Ra2TiPoO6 in R3m by r2SCAN+rVV10 => volume of the conventional unit cell (hexagonal axes) 460.5 Å³, number of atoms in the cell 30
ordered In$_{0.5}$Al$_{0.5}$P in #122 by optB86b-vdW => unit cell volume 368.6 Å³, number of atoms in the cell 16, volume per atom 23.04 Å³
Hg-Sn-Bi compound HgSnBi$_{2}$ in #160 by PET-OMat-S (machine-learned potential) => conventional cell volume (hexagonal axes, Z = 3) 486.9 Å³
TaVCu6Zn4 in I4/mmm by r2SCAN => unit cell volume 307.9 Å³, number of formula units Z 2, volume per atom 12.83 Å³
cesium manganese fluoride (CsMnF$_{4}$) in #143 by r2SCAN+U => unit cell volume 385.2 Å³, number of atoms in the cell 18
W-Re compound WRe$_{3}$ in #123 by PET-OMat-S (machine-learned potential) => unit cell volume (Z = 1) 61.63 Å³, volume per atom 15.41 Å³
erbium nickel silicide (Er$_{4}$Ni$_{3}$Si) in #25 by r2SCAN => unit-cell volume (Z = 1) 158.2 Å³
Cu2In3Ga in P-4m2 by r2SCAN => cell volume 117.8 Å³, number of formula units Z 1, volume per atom 19.64 Å³